Computed values

MgNaSbO4 in No. 74
functional: DFT-r2SCAN
cell volume per atom: 12 Å3/atom

Rh9Zr8Sb9 in No. 119
functional: DFT-r2SCAN
density: 8.19 g/cm3
decomposition energy ΔE_d (compound minus competing phases): 107 meV atom⁻¹
cohesive energy E_c: 5.50 eV/atom
density of states at the Fermi energy: 0.36 per eV per atom

MnLiP in No. 129
functional: r2SCAN+rVV10
maximum local magnetic moment: 3.52 Bohr magnetons
magnetization: 0.00 T
energy gain of the FM state over the most stable alternative spin configuration: -396 meV per magnetic atom

AlIn2NaTe4 in No. 23
functional: r2SCAN+rVV10
density: 5.39 g/cm3
decomposition energy ΔE_d (compound minus competing phases): 36 meV atom⁻¹
cohesive energy E_c: 3.11 eV/atom

AlScN2 in No. 115, +1.5% equibiaxial strain in (100)
functional: DFT-PBEsol
computed bandgap: 2.1 eV

rhombohedral CaC6, (0001) face
functional: r2SCAN+rVV10
surface energy σ: 0.6 J m-2

AlGaN2 in No. 160, (01-18) face
functional: HSE06, with the vacuum from r2SCAN+rVV10
surface HSE06 ionization potential: 6.53 eV
HSE06 electron affinity of the most stable surface: 2.32 eV

LiBSiO4 in No. 82, at 10 GPa
functional: DFT-PBEsol
lowest Γ-point phonon frequency excluding acoustic modes (imaginary reported as negative): 277.7 1/cm
mean phonon thermal conductivity κ_ph at a temperature of 300 K: 35.66 W/mK
κ_lat ⊥ c at 300 K: 35.44 W/mK
c-axis component of the lattice thermal conductivity tensor at 300 K: 36.10 W/mK
direction-averaged lattice contribution to the thermal conductivity at 300 K with every element isotopically pure: 36.36 W/mK

Ta2CsSe4 in No. 187
functional: DFT-PBE
density: 6.86 g/cm3
cohesive energy E_c: 4.92 eV/atom
density of states at the Fermi energy: 0.37 per eV per atom

RuMoTi2 in No. 123
functional: DFT-PBE
cell volume per atom: 15 Å3/atom

Hg2WO4 in C2/c
functional: DFT-r2SCAN
largest principal effective mass of holes: 1.17 m0
separation ΔE between the top valence band and the next lower band at the hole band edge: 0.88 eV
minimum interband spacing to the next-higher band over near-edge electron states: 0.05 eV
closest approach in energy of the top valence band to the next lower band around the VBM: 0.66 eV

TlPtTa in No. 216
functional: DFT-HSE06
computed bandgap: 1.3 eV

In7PAs6 in No. 146, neutral P antisite on the In site (site 2 of 3), 28-atom host supercell
functional: r2SCAN+D3(BJ)
computed energy of the lowest unoccupied state relative to the highest occupied state: 0.100 eV

2H-LaBr2, 2D sheet, N = 2 layers
functional: PBE+D3(BJ)
energy of cleavage: 0.3 J m-2

CaF2 in Fm-3m
functional: DFT-PBEsol
CBM effective mass: 0.55 m0

hexagonal close-packed K
functional: DFT-PBEsol
lowest Γ-point phonon frequency excluding acoustic modes (imaginary reported as negative): 33.59 1/cm

Zn3BeSe4 in P-43m
functional: DFT-HSE06
computed minimum direct energy gap: 3.05 eV

Cd4TeS3 in P-43m
functional: r2SCAN+rVV10
surface energy weighted by Wulff facet area fractions: 0.48 J m-2
fractional area of the dominant set of symmetry-equivalent faces on the Wulff polyhedron: 96 %
flatness of the crystal's equilibrium form: 1
particle elongation (Gibbs–Wulff construction): 1
sphericity of the Wulff shape: 0.92
E_f of a 5 nm nanoparticle: -0.580 eV/atom

Ti2ZrPb3O9 in No. 25, under biaxial strain of +3% in the (100) plane, other dimensions fixed
functional: DFT (LDA)
avg. NN distance r_NN: 2.021 Å
minimum first-shell coordination distance d_min of Ti: 1.747 Å
maximum first-shell Ti–neighbour separation r_max: 2.008 Å

Al2InBN4 in No. 111
functional: GLLB-SC
directionally averaged hole effective mass (harmonic mean): 0.569 m0

NbLiO3 in No. 15, (001) face, d_slab = 19.6 Å
functional: DFT (LDA)
computed min. direct gap: 2.630 eV
measured: bulk NbLiO3 (R3c): smallest direct gap = 3.9 eV (single crystal, 298 K, direct transition)

MgCa2F6 in No. 149
functional: DFT-r2SCAN
ΔE_f: -4.0 eV/atom

SrOHBr in No. 12
functional: DFT-r2SCAN
density: 3.69 g/cm3
decomposition energy ΔE_d (compound minus competing phases): -59 meV atom⁻¹
cohesive energy E_c: 4.28 eV/atom

CuRbO in No. 63
functional: PET-OMAD, Reuss's bound at 300 K (on a structure that the potential relaxed and DFT didn't)
MLFF Reuss bound on the bulk modulus at T = 300 K: 21 GPa

MnF3 in Pm-3m
functional: DFT-PBE
maximum local magnetic moment: 3.33 Bohr magnetons
magnetization: 0.81 T
spin polarization ratio at the Fermi energy (absolute value): 100 %
energy gain of the FM state over the most stable alternative spin configuration: 77 meV per magnetic atom
measured: MnF3 (monoclinic, C2/c): ordered moment = 4 μB (for Mn, neutron diffraction)

A15 SnNb3 in No. 223
functional: DFT-r2SCAN
lattice parameter a: 5.303 Å
density: 8.852 g/cm3
avg. NN distance r_NN: 2.730 Å
average distance from Sn to its 12 nearest neighbors: 2.964 Å
measured: a = 5.29 Å, density = 8.95 g/cm³ (Cr3Si type)

Fe4Ac3LaO12 in No. 6
functional: r2SCAN+U
density: 8.15 g/cm3
decomposition energy ΔE_d (compound minus competing phases): 3 meV atom⁻¹

IrKCs2Br6 in No. 225
functional: DFT-r2SCAN
ΔE_f: -1.4 eV/atom

GaLiS2 in No. 122
functional: DFT-PBEsol
remark: without LO-TO splitting
ω_max(Γ): 382 1/cm

LaBr4O4Cl in No. 2
functional: r2SCAN+rVV10
decomposition energy ΔE_d (compound minus competing phases): 266 meV atom⁻¹

MnCuF4 in No. 7
functional: r2SCAN+U
maximum local magnetic moment: 4.21 Bohr magnetons
magnetization: 0.67 T
energy gain of the FM state over the most stable alternative spin configuration: -39 meV per magnetic atom

CsBrClF in No. 99
functional: r2SCAN+rVV10
density: 3.59 g/cm3
decomposition energy ΔE_d (compound minus competing phases): 14 meV atom⁻¹
cohesive energy E_c: 2.72 eV/atom